Calculated properties

formula	symmetry	case	functional	remark	result
YCuSnTe3	P21/m	-	r²SCAN+rVV10	-	Te 5s PDOS per atom integrated over occupied states 1.8; tellurium 5s band centre (filled states only, valence band top at zero) -11.22 eV; Te 5p PDOS per atom integrated over occupied states 4.6; tellurium 5p band centre (filled states only, valence band top at zero) -2.67 eV
CaLa2Ni2	P4/mbm	-	DFT-r2SCAN	-	shortest Ni–Ni distance 2.59 angstrom; shortest La–Ni distance 2.98 angstrom; shortest Ca–Ni distance 3.16 angstrom
amorphous Al0.25Hf0.125O0.625	-	N(O) center	DFT-HSE06	this method missed its lab check; a learned potential made the glass	std. dev. over sites, vertical level vs. VBM, 0 → -1 0.29 eV; std. dev. over sites, vertical level vs. VBM, -1 → 0 0.41 eV
Na2TiS3	C2/m	-	DFT-HSE06	-	calculated smallest valence-to-conduction band separation at the same k-point 2.27 eV; calculated E_gap with SO coupling 2.05 eV
amorphous Sn0.55Ga0.35In0.1O1.775	-	-	r²SCAN+rVV10	a learned potential made the glass	gravimetric density 6.259 g/cm^3; Young's modulus 126.917 GPa; mean cationic coordination number ⟨CN⟩ 5.505; average nearest-neighbor bond length 2.029 angstrom; energy of formation -1.829 eV atom⁻¹
NiSO4	P21/m	at 300 K	r²SCAN+U+rVV10	-	median velocity of phonons carrying heat along the worst-conducting direction 1.7 km s⁻¹; median heat-carrier lifetime in the least thermally conductive direction 14 ps
orthorhombic perovskite LaTmO3	-	O(i) center	DFT-HSE06	4f levels left out	(2+/+) CTL above the VBM 0.08 eV; (2+/+) CTL below the CBM 6.37 eV; (+/0) CTL above the VBM 0.37 eV; (+/0) CTL below the CBM 6.08 eV; (0/2−) CTL above the VBM 2.24 eV; (0/2−) CTL below the CBM 4.21 eV
Pb2Te3	C2/c	-	perturbation theory (r²SCAN)	-	high-frequency dielectric constant ε∞ used in the AMSET calculation 19.5